| Formula | Space group | Theory | Calculated absorption onset relative to the band gap [eV] | Direct absorption edge (α = 10 μm⁻¹) [eV] | Direct-transition absorption coefficient α(589 nm) [per μm] | Ideal solar cell efficiency η (thickness L = 0.5 μm, direct absorption) [%] |
|---|---|---|---|---|---|---|
| RaPaO$_{3}$ | Pnma | r2SCAN shifted to the HSE06 gap | 0.47 | 6.66 | 0.25 | 14.9 |
| As$_{2}$Se$_{3}$ | R$\bar{3}$m | r2SCAN+rVV10 shifted to the HSE06 gap | 0.17 | 1.26 | 71 | 24.1 |
| Fr$_{2}$Pb$_{3}$O$_{6}$ | C2/m | r2SCAN shifted to the HSE06 gap | 0.29 | 2.16 | 0.00 | 14.0 |
| CsTlCrCl6 | P312 | r2SCAN+U+rVV10 shifted to the HSE06 gap | 1.81 | 2.87 | 0.00 | 1.8 |